First-principles data

r2SCAN with HSE06 band edges gives O vacancy in Zn2GaO2N (Cmc21) (in equilibrium with the phases into which the crystal would decompose) (remark: further charges may be stable) a formation energy with Fermi level in mid gap of 1.04 eV. r2SCAN with HSE06 band edges gives Sb on S's site in alpha-AgSbS2 (C2/c) (site 8f at 0.11 0.31 0.41, in the growth that favours it most) a formation energy with Fermi level in mid gap of 1.09 eV. r2SCAN with HSE06 band edges predicts that Mg on the Cd site in cadmium cyanamide (R$\bar{3}$m) (equilibrated with the crystal's decomposition phases) (remark: further charges may be stable) has a formation energy with Fermi level in mid gap of 0.00 eV. r2SCAN with HSE06 band edges predicts that a missing O atom in Al$_4$BaO$_7$ (Pmn2$_1$) (Wyckoff position 4b at (0.13, 0.73, 0.83), most favourable chemical potential limit for the defect) (remark: further charges may be stable) has a formation energy with Fermi level in mid gap of -0.98 eV. r2SCAN+rVV10 with HSE06 band edges gives W on Mo's site in WMoS4 (P-3m1) (in the growth that favours it most) a formation energy with Fermi level in mid gap of 0.03 eV. r2SCAN with HSE06 band edges gives interstitial H in GaAlN2 (I-42d) (in the growth that favours it most) a formation energy with Fermi level in mid gap of 2.00 eV. r2SCAN with HSE06 band edges gives Li on the Ca site in cotunnite-type calcium hydride (Pnma) (at the allowed chemical potentials that minimize its formation energy) a formation energy with Fermi level in mid gap of 1.80 eV. r2SCAN with HSE06 band edges predicts that Cl on O's site in Bi3Ga5O12 (Ia-3d) (in the growth that favours it most) has a formation energy with Fermi level in mid gap of 2.86 eV. r2SCAN with HSE06 band edges gives F on the O site in tungsten(VI) oxide (Pbcn) (position 8d, fractional coordinates 0.22, 0.49, 0.01, growth limit with the lowest E$_{form}$ for this defect) (remark: further charges may be stable; Its formation energy is below zero at every Fermi level, so either the crystal takes up this defect in bulk, or a competing phase that would limit it isn't listed) a formation energy with Fermi level in mid gap of -1.43 eV. r2SCAN+rVV10 with HSE06 band edges gives In vacancy in BaIn2Se4 (Fddd) (site 32h at 0.09 0.3 0.25, in the growth that favours it most) a formation energy with Fermi level in mid gap of 2.16 eV. r2SCAN with HSE06 band edges predicts that H at an interstitial site in InAg$_2$BS$_4$ (I$\bar{4}$) (at the allowed chemical potentials that minimize its formation energy) has a formation energy with Fermi level in mid gap of 1.46 eV. r2SCAN with HSE06 band edges predicts that Li on the Sr site in NbAlSr$_4$O$_8$ (P2$_1$/c) (lattice site 4e (0.21, 0.22, 0.55), growth environment where the defect forms most readily) (remark: further charges may be stable) has a formation energy with Fermi level in mid gap of 0.68 eV.